SnHfSiGeO7 (P1) (-1.2% uniaxial strain along [001]) was studied in r2SCAN meta-GGA, where its min. optical phonon freq. at Γ (imag. as negative) equals 68.07 cm-1, its one-third of the trace of the high-frequency dielectric tensor equals 3.970 and its n_∞ (orientational average) equals 1.992.